Simulation summary

Crystal	Symmetry	Method	Result
Co-Pd compound Co2Pd	Pnma, orthorhombic	r²SCAN	energy above the hull (EAH) 68 meV/atom; cohesive energy Ec 4.46 eV atom⁻¹; density of states at the Fermi level 0.58 per eV per atom; bare Sommerfeld coefficient 4.11 mJ/(mol K²); ρ 10.1 g/cm3
Sc-Pd-Cu-Sn compound ScPdCuSn	F-43m, cubic	r²SCAN	energy above the hull (EAH) 46 meV/atom; cohesive energy Ec 4.45 eV atom⁻¹; density of states at the Fermi level 0.34 per eV per atom; bare Sommerfeld coefficient 3.24 mJ/(mol K²); ρ 8.20 g/cm3; formation enthalpy with spin-orbit coupling -0.623 eV atom⁻¹
lanthanum magnesium nickel silicide (LaMgNiSi2)	I-4m2, tetragonal	r²SCAN	energy above the hull (EAH) 78 meV/atom; cohesive energy Ec 4.52 eV atom⁻¹; density of states at the Fermi level 0.30 per eV per atom; bare Sommerfeld coefficient 3.50 mJ/(mol K²); ρ 5.02 g/cm3
Mg-Ag-Zn compound MgAgZn2	I-4m2, tetragonal	r²SCAN	energy above the hull (EAH) 78 meV/atom; cohesive energy Ec 1.95 eV atom⁻¹; density of states at the Fermi level 0.22 per eV per atom; bare Sommerfeld coefficient 2.08 mJ/(mol K²); ρ 6.80 g/cm3
V-Mo-Al compound V4Mo2Al3	C2/m, monoclinic	r²SCAN	energy above the hull (EAH) 88 meV/atom; cohesive energy Ec 4.73 eV atom⁻¹; density of states at the Fermi level 0.76 per eV per atom; bare Sommerfeld coefficient 16.11 mJ/(mol K²); ρ 6.06 g/cm3
Tm3Co4Ge13	Pm-3n	r²SCAN	energy above the hull (EAH) 66 meV/atom; density of states at the Fermi level 0.29 per eV per atom; bare Sommerfeld coefficient 13.8 mJ/(mol K²); ρ 8.59 g/cm3
Y-Pt-Cu compound Y4Pt3Cu	Pm, monoclinic	r²SCAN	energy above the hull (EAH) 0.0 meV/atom; cohesive energy Ec 5.78 eV atom⁻¹; density of states at the Fermi level 0.61 per eV per atom; bare Sommerfeld coefficient 11.44 mJ/(mol K²); ρ 9.48 g/cm3; formation enthalpy with spin-orbit coupling -1.079 eV atom⁻¹
La-Ru-Ir compound La8RuIr5	I-4, tetragonal	r²SCAN	energy above the hull (EAH) 24 meV/atom; cohesive energy Ec 5.90 eV atom⁻¹; density of states at the Fermi level 0.60 per eV per atom; bare Sommerfeld coefficient 19.9 mJ/(mol K²); ρ 9.99 g/cm3; formation enthalpy with spin-orbit coupling -0.619 eV atom⁻¹